First-principles data

formula	symmetry	functional	remark	result
La3Al3TlSn2	Cm	PBEsol	-	volume of the conventional unit cell 471.0 Å³; number of formula units Z 2; volume per atom 26.17 Å³
YAlN$_2$	No. 12	PET-OMAD-S (machine-learned potential)	-	volume of the conventional unit cell 220.0 Å³; number of formula units Z 4; volume per atom 13.75 Å³
CuCoS2	P21/m	PBEsol	-	cell volume 124.1 Å³; number of atoms in the cell 8
KTl$_2$I$_3$	No. 71	r²SCAN+rVV10	-	conventional cell volume (12 atoms) 508.7 Å³
Ca$_2$BiI	No. 74	r2SCAN	-	cell volume (Z = 8) 1126 Å³
CaMg3Se4	Pm	HSEsol	-	unit cell volume 222.6 Å³; number of formula units Z 1
In$_3$AsP$_2$	No. 44	r²SCANh	-	unit cell volume 316.9 Å³; number of formula units Z 2
MgPd$_6$In	No. 107	r2SCAN	-	conventional cell volume 249.4 Å³; number of formula units Z 2
Lu$_8$O$_8$H$_5$F$_3$	No. 160	r²SCAN+rVV10	-	volume of the unit cell (hexagonal axes, 72 atoms) 855.8 Å³
Mn$_6$NiBi$_2$	No. 189	PET-OMat-S (machine-learned potential)	not the ground state	unit cell volume (9 atoms) 163.5 Å³
Tl$_2$CaCl$_4$	No. 61	r²SCAN+rVV10	-	unit cell volume (28 atoms) 874.2 Å³
La$_2$LuAg	No. 139	PBEsol	-	cell volume V (Z = 4) 448.5 Å³; volume per atom 28.03 Å³